hybrid DFT (HSE06) gives interstitial Y in LaY7O12 in #15 (remark: further charges may be stable) a (2-/-) CTL above the VBM of 5.08 eV, a (2-/-) CTL below the CBM of 0.49 eV, a (3-/2-) CTL above the VBM of 5.47 eV and a (3-/2-) CTL below the CBM of 0.10 eV.
hybrid DFT (HSE06) predicts that beta-AgVO3 in #8 has a calculated Eg^dir of 2.78 eV.
DFT (r2SCAN) gives a CaCu4Si3(101) slab in #123 a surface formation energy of 1.1 J/m².
r²SCAN+rVV10 predicts that Ti5P2Te4 in #166 has an elastic stiffness constant C11 of 151 GPa, an elastic stiffness constant C12 of 39.1 GPa, an elastic stiffness constant C13 of 33.1 GPa, an elastic stiffness constant C33 of 76.6 GPa, an elastic stiffness constant C44 of 26.1 GPa and an elastic stiffness constant C14 of 6.3 GPa.
DFT (PBEsol) gives a neutral Ca monovacancy in 6R-CaSi2 in #166 (24 atoms/cell) (remark: doubtful) a density of states within about 0.4 eV of the Fermi energy of 0.204 states/eV per atom.
DFT (r2SCAN) gives MgHfRhCu in #216 a volume-normalised absorption cross-section of a small spherical particle in water over 400–700 nm of 18 μm²/μm³ and a volume-normalised absorption cross-section of a small spherical particle in water over 700–1350 nm of 8.1 μm²/μm³.
PET-OMAD-S (machine-learned potential) gives ordered MgS0.8Se0.2 in #139 (remark: without LO-TO splitting) a highest-frequency Γ mode without LO–TO splitting of 338 cm⁻¹.
r²SCAN+rVV10 gives NbTeSe2 in #10 an occupied Se 4p band centre relative to EF of -3.51 eV.